When GaB2NP2 [#156] is calculated with PBEsol+D4+SOC, the unit cell volume is 68.94 Å³ and the number of formula units Z is 1.
We ran r²SCAN on WNbRuCu [#10] and found that its unit cell volume (Z = 1) is 58.86 Å³ and its volume per atom is 14.71 Å³.
When ScUCu4Si4 [#74] is calculated with GGA-PBEsol, the unit cell volume (40 atoms) is 591.7 Å³.
When Ag2Pb2Fe3O6 [#12] is calculated with PBE+U, the unit cell volume (26 atoms) is 439.1 Å³ and the volume per atom is 16.89 Å³.
When W2AlB2 [#127] is calculated with r²SCAN, the unit cell volume (Z = 2) is 108.4 Å³.
We ran LDA on LaGe3 [Pm-3m] and found that its unit cell volume is 82.56 Å³ and its number of formula units Z is 1.
We ran r²SCAN on Heusler Ni2MnSn [#225] and found that its unit cell volume (16 atoms) is 218.3 Å³ and its volume per atom is 13.64 Å³.
We ran HSE on Cs2LiSb [Cmcm] and found that its unit cell volume (Z = 4) is 704.0 Å³.